Simulation summary

Compound  Symmetry  System  Method  Result
MoIr3  P63/mmc  Cu substituting for Mo, 1 in 6  r²SCAN  unit-cell parameter a 5.483 angstrom; lattice parameter c 4.389 angstrom; ⟨d⟩ from the doped site to its 12 NNs 2.736 angstrom; volume change per atom -0.683 %
AlZn₂AgSc₄  #166  -  r²SCAN  unit-cell parameter a 4.763 angstrom; lattice parameter c 23.34 angstrom